Calculated properties

InBiS2 (C2/m, no. 12) by GGA-PBEsol → min. S–1NN distance 2.581 Å, longest S–neighbour distance in the first coordination sphere 2.766 Å